DFT results

GFN1-xTB (tight binding) predicts that orthorhombic ordered In0.2Ga0.2Al0.6P in Imm2 has a unit cell volume (20 atoms) of 449.8 Å³.

PET-OMAD-S (machine-learned potential) gives monoclinic WS2 in P21/c a unit cell volume (12 atoms) of 200.6 Å³.

r2SCAN+D3(BJ) gives trigonal SbSeBr in P3m1 a unit cell volume (3 atoms) of 89.72 Å³.

MACE-MPA-0 (machine-learned potential) predicts that orthorhombic Ag10Au2In3Bi in Pmmm has a unit cell volume (16 atoms) of 313.8 Å³.

PBEsol predicts that ordered Hf0.5Zr0.5O2 in I41/a has a unit cell volume of 262.6 Å³ and a number of atoms in the cell of 24.

MACE-MPA-0 (machine-learned potential) predicts that Ba2Sr7CaMg2 in I4mm has a unit cell volume of 1177 Å³ and a number of formula units Z of 2.

PBEsol gives tetragonal FePtNiCu in I-4m2 a unit cell volume of 97.36 Å³, a number of atoms in the cell of 8 and a volume per atom of 12.17 Å³.

r2SCAN predicts that orthorhombic CaLaAg3 in Cmcm has a unit cell volume of 513.8 Å³, a number of formula units Z of 4 and a volume per atom of 25.69 Å³.

PBEsol predicts that tetragonal PdIn2 in I4/mcm has a unit cell volume (Z = 4) of 240.2 Å³.

r2SCAN predicts that trigonal Au2In3 in P-3m1 has a unit cell volume of 116.2 Å³, a number of atoms in the cell of 5 and a volume per atom of 23.24 Å³.

PBE+U predicts that tetragonal Sr2MnOsO6 in I4/m has a unit cell volume of 262.0 Å³ and a number of atoms in the cell of 20.

r2SCAN gives monoclinic Sn3O4 in P21/c a unit cell volume of 235.1 Å³ and a number of atoms in the cell of 14.

SevenNet-0 (machine-learned potential) gives rhombohedral Ca2Hg3Si in R-3m a unit cell volume (hexagonal axes) of 437.5 Å³ and a number of formula units Z of 3.

r2SCAN gives löllingite-type RuAs2 a unit cell volume (6 atoms) of 101.2 Å³.

r2SCAN predicts that trigonal BaLaZn2Sb2 in P-3m1 has a unit cell volume (6 atoms) of 171.6 Å³.

PBEsol gives trigonal SnPbGe2 in P3m1 a unit cell volume of 361.2 Å³ and a number of formula units Z of 3.

r2SCAN gives Zr4InBi in Cmmm a unit cell volume of 276.6 Å³, a number of formula units Z of 2 and a volume per atom of 23.05 Å³.

PBEsol gives tetragonal SnSb in I-4m2 a unit cell volume of 110.7 Å³ and a number of atoms in the cell of 4.

PBEsol predicts that trigonal ordered In0.5Ga0.5As in P3m1 has a unit cell volume (4 atoms) of 101.8 Å³ and a volume per atom of 25.44 Å³.

PET-OMAD-S (machine-learned potential) predicts that Be4TeO7 in F-43m has a unit cell volume of 450.5 Å³, a number of formula units Z of 4 and a volume per atom of 9.385 Å³.

r2SCAN predicts that rhombohedral Nb4Pt in R-3m has a unit cell volume (hexagonal axes) of 260.0 Å³, a number of formula units Z of 3 and a volume per atom of 17.33 Å³.

PBEsol gives monoclinic Cd4Sn3GeAs8 in C2 a unit cell volume of 868.5 Å³, a number of formula units Z of 2 and a volume per atom of 27.14 Å³.

r2SCAN gives tetragonal Ti5MoIn2 in I4/mmm a unit cell volume of 284.3 Å³ and a number of atoms in the cell of 16.

SevenNet-l3i5+D3(BJ) (machine-learned potential) predicts that Li3Bi in Immm has a unit cell volume of 143.9 Å³ and a number of atoms in the cell of 8.